Computed values

Zr3SnS8 (space group C2/m) by HSE06+D3(BJ) → cell volume 517.1 Å³, number of formula units Z 2
PbCs4O4 (space group P-1) by r²SCAN → cell volume (18 atoms) 482.2 Å³
Mg5SnSe4Te2 (space group P3m1) by WC → cell volume 366.2 Å³, number of formula units Z 1
SnHfSiGeO8 (space group Cmm2) by r²SCAN → cell volume 249.6 Å³, number of formula units Z 2
Ti2LiC (space group P6_3/mmc) by r²SCAN → cell volume 123.1 Å³, number of formula units Z 2
W5Y (space group P2/m) by HSE → cell volume 102.7 Å³, number of atoms in the cell 6
Ag3Rh (space group Pm-3m) by PET-OMat-S (machine-learned potential) → cell volume (4 atoms) 67.20 Å³
Al3InSe4 (space group P6_3mc) by PBEsol+D3(BJ) → cell volume 388.7 Å³, number of formula units Z 2